monoclinic Zr2Rh4Ga3 intermetallic (#12)
functional: r2SCAN meta-GGA
remark: elastically unstable
calculated density: 9.52 g/cm3

a-Al2O3–SrO (60 mol% Al2O3, 40 mol% SrO)
functional: r2SCAN+rVV10
remark: a learned potential made the glass
mass density (ρ): 3.39 g/cm3